Computed values

Formula, Symmetry, Theory, Unit cell volume [Å³], Number of formula units Z
PdGeO3, C2/m, rev-vdW-DF2, 250.3, 4